Calculated properties

According to r²SCAN, neutral Sc$_\text{Fe}$ in Fe$_4$MnSc (F$\bar{4}$3m) (24-atom cell) has a mean outward NN displacement Δr around the defect of 0.093 angstrom and a maximum displacement of a host atom from its unrelaxed position of 0.115 angstrom.

At the GGA-PBEsol level, a neutral Ge vacancy (site 7 of 8) in Ge2SSe (Cm) (48-atom cell) shows a mean outward NN displacement Δr around the defect of 0.039 angstrom and a maximum displacement of a host atom from its unrelaxed position of 0.128 angstrom.

At the r²SCAN level, neutral V$_\text{Ta}$ in Al$_2$ZnTa (P4/mmm) (32-atom cell) shows a mean outward NN displacement Δr around the defect of -0.057 angstrom and a maximum displacement of a host atom from its unrelaxed position of 0.059 angstrom.

At the r²SCAN level, neutral V$_\text{Co}$ in NiCo$_2$Ta (P4/mmm) (32-atom cell) shows a mean outward NN displacement Δr around the defect of -0.009 angstrom and a maximum displacement of a host atom from its unrelaxed position of 0.079 angstrom.